DFT results

With r2SCAN+rVV10, we obtain for orthorhombic AsK2LiS4 in Fddd, no. 70 an energy above hull of 68 meV/atom, a cohesive energy of 3.32 eV/atom and a density of 2.27 g/cm³.
With DFT (r2SCAN), we obtain for tetragonal Ca10FSi6 in I-42m, no. 121 a mean Bader basin volume (Ca) of 15.6 Å³, a mean Bader basin volume (Si) of 42.7 Å³ and a mean Bader basin volume (F) of 14.8 Å³.
Calculations on rhombohedral CeLiTe2 in R-3m, no. 166 with r2SCAN+rVV10 yield a volume of 30.8 Å³/atom.
Calculations on C11H9FN2O2 in P-1 with r2SCAN + spin-orbit coupling yield a valence spin splitting of 0.00 meV, a valence spin splitting coefficient α of 0.00 eV Å, a conduction spin splitting of 0.00 meV and a conduction spin splitting coefficient α of 0.00 eV Å.